crystal; space group; method; result
In2GaAlN4 (indium gallium aluminum nitride); Pm, monoclinic; PET-OMAD-S (machine-learned potential); "cell volume 104.4 Å³; number of atoms in the cell 8; volume per atom 13.05 Å³"
Cd2Zn4Se3Te3; P3m1, trigonal; PET-OMat-S (machine-learned potential); unit-cell volume (Z = 1) 343.8 Å³
Ga3AlSb4 (gallium aluminum antimonide); P3m1, trigonal; PBEsol; "cell volume V 233.6 Å³; number of atoms in the cell 8; volume per atom 29.20 Å³"
VSn4S4Se6; P3m1, trigonal; rev-vdW-DF2; "cell volume 357.0 Å³; number of atoms in the cell 15"
Sr4NiRe2O12 (strontium nickel rhenium oxide); R-3m, rhombohedral; r2SCAN+U; "unit cell volume (hexagonal axes, 57 atoms) 707.9 Å³; volume per atom 12.42 Å³"
BeZnGe2As4; I-42m; HSE06; "volume of the unit cell 337.8 Å³; number of atoms in the cell 16; volume per atom 21.11 Å³"
In2AlBP4; Amm2, orthorhombic; PET-MAD-S 1.6 (machine-learned potential); "conventional cell volume 327.0 Å³; number of atoms in the cell 16; volume per atom 20.44 Å³"
K4NiP2S8; P-1, triclinic; MACE-MPA-0+D3(BJ) (machine-learned potential); "conventional cell volume (15 atoms) 368.8 Å³; volume per atom 24.59 Å³"
VReCl6 (vanadium rhenium chloride); P-31m, trigonal; r2SCAN+U; conventional cell volume (8 atoms) 209.7 Å³
GaInAsBi; P3m1, trigonal; LDA; "volume of the conventional unit cell 116.0 Å³; number of formula units Z 1"
1T-platinum diselenide; -; r2SCAN+rVV10; volume of the unit cell (Z = 1) 63.76 Å³
BaPtSi3; I4mm; PBE; unit cell volume (10 atoms) 198.9 Å³
Cu2CdGeSeS3; Cm, monoclinic; PBEsol; "volume of the unit cell 323.5 Å³; number of atoms in the cell 16; volume per atom 20.22 Å³"
Ni7AuGa16S32; C2/m; r2SCAN+rVV10; "volume of the unit cell 2196 Å³; number of formula units Z 2"
NbNiGe (niobium nickel germanide); P63mc, hexagonal; MS-B86bl; cell volume V (6 atoms) 85.71 Å³
MoMnIrGe (molybdenum manganese iridium germanide); Imm2, orthorhombic; MACE-MPA-0 (machine-learned potential); "unit cell volume (Z = 2) 113.7 Å³; volume per atom 14.21 Å³"